Simulation summary

According to r2SCAN, Ba2YGaO5 (Imma) has a unit cell volume of 595.8 Å³ and a number of atoms in the cell of 36.